{"compound": "AuRh5Y6", "space_group": "Cmmm", "method": "r2SCAN", "energy above hull [meV/atom]": 20, "cohesive energy [eV/atom]": 5.48, "states at Fermi level [per eV per atom]": 0.53, "unenhanced Sommerfeld coefficient [mJ/(mol K²)]": 14.9, "density [g/cm³]": 8.42, "formation energy with spin-orbit coupling [eV/atom]": -0.869}
{"compound": "CMgScY2", "space_group": "P4/mmm", "method": "r2SCAN", "energy above hull [meV/atom]": 17, "cohesive energy [eV/atom]": 4.65, "states at Fermi level [per eV per atom]": 0.83, "unenhanced Sommerfeld coefficient [mJ/(mol K²)]": 9.80, "density [g/cm³]": 3.73}
{"compound": "Bi2ClTe2", "space_group": "C2/m", "method": "r2SCAN+rVV10", "energy above hull [meV/atom]": 90, "cohesive energy [eV/atom]": 2.72, "states at Fermi level [per eV per atom]": 0.18, "unenhanced Sommerfeld coefficient [mJ/(mol K²)]": 2.15, "density [g/cm³]": 6.73, "formation energy with spin-orbit coupling [eV/atom]": -0.405}
{"compound": "Ti2CrPd9", "space_group": "P4/mmm", "method": "r2SCAN", "energy above hull [meV/atom]": 0.0, "cohesive energy [eV/atom]": 4.64, "states at Fermi level [per eV per atom]": 0.65, "unenhanced Sommerfeld coefficient [mJ/(mol K²)]": 18.4, "density [g/cm³]": 10.33}
{"compound": "La3ScTe6Y2", "space_group": "C2/m", "method": "r2SCAN+rVV10", "energy above hull [meV/atom]": 27, "cohesive energy [eV/atom]": 5.03, "states at Fermi level [per eV per atom]": 0.66, "unenhanced Sommerfeld coefficient [mJ/(mol K²)]": 18.6, "density [g/cm³]": 6.36, "formation energy with spin-orbit coupling [eV/atom]": -1.639}
{"compound": "AgAu5Zn8", "space_group": "I-4", "method": "r2SCAN", "energy above hull [meV/atom]": 72, "cohesive energy [eV/atom]": 2.39, "states at Fermi level [per eV per atom]": 0.28, "unenhanced Sommerfeld coefficient [mJ/(mol K²)]": 9.2, "density [g/cm³]": 11.72, "formation energy with spin-orbit coupling [eV/atom]": -0.133}
{"compound": "Ag2Ca3P4Sn2", "space_group": "P-3m1", "method": "r2SCAN+rVV10", "energy above hull [meV/atom]": 67, "cohesive energy [eV/atom]": 3.79, "states at Fermi level [per eV per atom]": 0.11, "unenhanced Sommerfeld coefficient [mJ/(mol K²)]": 2.8, "density [g/cm³]": 4.49, "formation energy with spin-orbit coupling [eV/atom]": -0.690}
{"compound": "AuCeGeH", "space_group": "P4/nmm", "method": "r2SCAN", "energy above hull [meV/atom]": 8, "cohesive energy [eV/atom]": 4.08, "states at Fermi level [per eV per atom]": 0.61, "unenhanced Sommerfeld coefficient [mJ/(mol K²)]": 5.72, "density [g/cm³]": 9.92, "formation energy with spin-orbit coupling [eV/atom]": -0.685}
{"compound": "Pd2SbSr", "space_group": "Pna2_1", "method": "r2SCAN", "energy above hull [meV/atom]": 0.0, "cohesive energy [eV/atom]": 3.99, "states at Fermi level [per eV per atom]": 0.25, "unenhanced Sommerfeld coefficient [mJ/(mol K²)]": 2.32, "density [g/cm³]": 7.86, "formation energy with spin-orbit coupling [eV/atom]": -0.846}
{"compound": "AgLa2Mg3", "space_group": "Pmm2", "method": "r2SCAN", "energy above hull [meV/atom]": 64, "cohesive energy [eV/atom]": 2.79, "states at Fermi level [per eV per atom]": 0.72, "unenhanced Sommerfeld coefficient [mJ/(mol K²)]": 10.26, "density [g/cm³]": 4.69}
{"compound": "Mn4Pt15Zn", "space_group": "P4/mmm", "method": "r2SCAN", "energy above hull [meV/atom]": 0.0, "cohesive energy [eV/atom]": 5.47, "states at Fermi level [per eV per atom]": 0.75, "unenhanced Sommerfeld coefficient [mJ/(mol K²)]": 35.2, "density [g/cm³]": 17.9, "formation energy with spin-orbit coupling [eV/atom]": -0.464}
{"compound": "SrMgIrZn", "space_group": "R3m", "method": "r2SCAN", "energy above hull [meV/atom]": 87, "cohesive energy [eV/atom]": 3.32, "states at Fermi level [per eV per atom]": 0.48, "unenhanced Sommerfeld coefficient [mJ/(mol K²)]": 4.52, "density [g/cm³]": 6.49, "formation energy with spin-orbit coupling [eV/atom]": -0.273}
{"compound": "CoNiTi2", "space_group": "P4/mmm", "method": "r2SCAN", "energy above hull [meV/atom]": 47, "cohesive energy [eV/atom]": 5.04, "states at Fermi level [per eV per atom]": 0.81, "unenhanced Sommerfeld coefficient [mJ/(mol K²)]": 7.60, "density [g/cm³]": 6.63}
{"compound": "La3SiTe2", "space_group": "Immm", "method": "r2SCAN+rVV10", "energy above hull [meV/atom]": 15, "cohesive energy [eV/atom]": 5.31, "states at Fermi level [per eV per atom]": 0.37, "unenhanced Sommerfeld coefficient [mJ/(mol K²)]": 5.28, "density [g/cm³]": 5.91, "formation energy with spin-orbit coupling [eV/atom]": -1.558}
{"compound": "HfNiRuSc", "space_group": "F-43m", "method": "r2SCAN", "energy above hull [meV/atom]": 72, "cohesive energy [eV/atom]": 5.93, "states at Fermi level [per eV per atom]": 0.67, "unenhanced Sommerfeld coefficient [mJ/(mol K²)]": 6.32, "density [g/cm³]": 9.83, "formation energy with spin-orbit coupling [eV/atom]": -0.597}
{"compound": "Ni3Ir3Ga2", "space_group": "Pmmm", "method": "r2SCAN", "energy above hull [meV/atom]": 48, "cohesive energy [eV/atom]": 5.33, "states at Fermi level [per eV per atom]": 0.57, "unenhanced Sommerfeld coefficient [mJ/(mol K²)]": 10.64, "density [g/cm³]": 14.55, "formation energy with spin-orbit coupling [eV/atom]": -0.194}
{"compound": "Ag11La3", "space_group": "Immm", "method": "r2SCAN", "energy above hull [meV/atom]": 37, "cohesive energy [eV/atom]": 3.31, "states at Fermi level [per eV per atom]": 0.53, "unenhanced Sommerfeld coefficient [mJ/(mol K²)]": 17.4, "density [g/cm³]": 8.59}
{"compound": "Co5P3Sr", "space_group": "Cmcm", "method": "r2SCAN", "energy above hull [meV/atom]": 25, "cohesive energy [eV/atom]": 4.55, "states at Fermi level [per eV per atom]": 0.35, "unenhanced Sommerfeld coefficient [mJ/(mol K²)]": 7.47, "density [g/cm³]": 6.70}
{"compound": "BrIPY2", "space_group": "P3m1", "method": "r2SCAN+rVV10", "energy above hull [meV/atom]": 4, "cohesive energy [eV/atom]": 4.93, "states at Fermi level [per eV per atom]": 0.27, "unenhanced Sommerfeld coefficient [mJ/(mol K²)]": 3.15, "density [g/cm³]": 4.80, "formation energy with spin-orbit coupling [eV/atom]": -1.893}
{"compound": "CNiPtY2", "space_group": "P4/mmm", "method": "r2SCAN", "energy above hull [meV/atom]": 82, "cohesive energy [eV/atom]": 5.98, "states at Fermi level [per eV per atom]": 0.46, "unenhanced Sommerfeld coefficient [mJ/(mol K²)]": 5.40, "density [g/cm³]": 8.34, "formation energy with spin-orbit coupling [eV/atom]": -0.723}
{"compound": "Sr2AgGa", "space_group": "Amm2", "method": "r2SCAN", "energy above hull [meV/atom]": 60, "cohesive energy [eV/atom]": 2.66, "states at Fermi level [per eV per atom]": 0.76, "unenhanced Sommerfeld coefficient [mJ/(mol K²)]": 7.20, "density [g/cm³]": 4.65}
{"compound": "CaGa5Pd", "space_group": "P4/mmm", "method": "r2SCAN", "energy above hull [meV/atom]": 87, "cohesive energy [eV/atom]": 3.32, "states at Fermi level [per eV per atom]": 0.30, "unenhanced Sommerfeld coefficient [mJ/(mol K²)]": 4.90, "density [g/cm³]": 6.35}
{"compound": "Fr4Pa3O10", "space_group": "I4/mmm", "method": "r2SCAN", "energy above hull [meV/atom]": 6, "states at Fermi level [per eV per atom]": 0.37, "unenhanced Sommerfeld coefficient [mJ/(mol K²)]": 14.8, "density [g/cm³]": 8.69, "formation energy with spin-orbit coupling [eV/atom]": -2.993}
{"compound": "Y6Zn5", "space_group": "Immm", "method": "r2SCAN", "energy above hull [meV/atom]": 69, "cohesive energy [eV/atom]": 3.20, "states at Fermi level [per eV per atom]": 1.08, "unenhanced Sommerfeld coefficient [mJ/(mol K²)]": 28.0, "density [g/cm³]": 5.37}